| formula | space group | case | theory | remark | result |
|---|---|---|---|---|---|
| Ni2YGe2 | #139 | - | r2SCAN | - | Bader volume averaged over Y sites 15.2 Å³; Bader volume averaged over Ni sites 14.0 Å³; Bader volume averaged over Ge sites 18.2 Å³ |
| a-AsTeSe (atomic ratio As:Te:Se = 39:33:28) | - | - | r²SCAN+rVV10 | a learned potential made the glass | mass per unit volume 4.996 g/cm3; Young's modulus 18.627 GPa; CN_avg 2.423; average bond length 2.555 angstrom; E_form 0.047 eV atom⁻¹ |
| Cs3Ag3P2 | R-3m | - | LDA | - | volume per atom 29.2 Å³/atom |
| Al5Ru2Fe4Nb | #10 | double counting: fixed, bands: pbesol, kelvin: 600 | PBEsol+DMFT at 600 K with a fixed double counting | - | minimum of the magnetic-ion character at the VBM and at the CBM (DMFT, 0 if gapless or if the gap is set by a wide band) 0.00 % |
| BaTa2O6 | P-31m | K on Ba's site | DD-RSH-CAM | - | donor level (+1/0) above Ev 1.89 eV; donor level (+1/0) below Ec 5.73 eV; acceptor level (0/-1) above Ev 1.96 eV; acceptor level (0/-1) below Ec 5.67 eV |
| YGd3O6 | #148 | - | r2SCAN | - | maximum on-site magnetic moment 6.84 Bohr magnetons; magnetization 0.00 T; energy gain of the FM state over the most stable alternative spin configuration -4 meV per magnetic atom |
| CuPt-type In0.5Ga0.5P | - | conduction-band electrons | HSE06 + SOC | - | thermoelectric power at 900 K and a carrier density of 1e+18 cm⁻³ -399 μV K⁻¹; thermoelectric power at 900 K and a carrier density of 1e+19 cm⁻³ -219 μV K⁻¹; thermoelectric power at 900 K and a carrier density of 1e+20 cm⁻³ -135 μV K⁻¹ |
| Mg7NiO8 | P4/mmm | - | r²SCAN+U | - | CBM effective mass 3.10 mₑ |
| Cr4Gd4SiO20 | #88 | - | r2SCAN | the magnetic order is undecided | net spin moment 0.00 μB per atom |
| CoSrKH6 | #216 | point defect K_i, in equilibrium with the phases into which the crystal would decompose | r²SCAN with HSE06 band edges | - | defect formation enthalpy with the Fermi energy at midgap 0.07 eV |
| GeSn2 | P3m1 | +4.5% uniaxial strain along [0001] | SevenNet-0 (machine-learned potential) | - | lowest optical phonon frequency at Γ (imaginary shown as negative) 18.77 cm⁻¹ |
| Cu2MgSiTeSe3 | Cm | holes | r²SCAN + SOC | The undoped crystal's own electrons and holes change the coefficient by 10 μV/K or more up to 10¹⁸ per cm³ at 900 K, and the second set's often at heavier doping and lower temperature too. Those values hang on the gap, and on giving electrons and holes the same relaxation time. r2SCAN usually makes a gap too narrow. HSE06 gives these bands a gap of 1.70 eV | peak τ-scaled power factor σS²/τ at 300 K 17 ×10¹⁰ W/(m K² s); peak τ-scaled power factor σS²/τ at 600 K 44 ×10¹⁰ W/(m K² s); peak τ-scaled power factor σS²/τ at 900 K 64 ×10¹⁰ W/(m K² s) |
| LuAlO3 | Pnma | - | r2SCAN | - | shortest Al–O distance 1.90 angstrom; shortest Lu–O distance 2.19 angstrom |
| Sn2MnO5 (10-1) | #9 | - | r2SCAN | - | E_surf 1.06 J/m2 |
| Ni2Mg5Sc4 | #10 | - | r2SCAN | - | shortest Sc–Ni distance 2.54 angstrom; shortest Mg–Ni distance 2.87 angstrom; dNN(Mg–Mg) 2.95 angstrom |
| In9Y2La | #123 | - | r2SCAN | - | Bader volume averaged over La sites 23.4 Å³; Bader volume averaged over Y sites 17.5 Å³; Bader volume averaged over In sites 27.4 Å³ |